Simulation summary

Within full matrix elements in PBEsol, on HSE06's bands, Li$_{2}$HgSiTe$_{4}$ (#121) is found to have a μ$_{n}$ computed using full matrix elements of 460 cm²/Vs.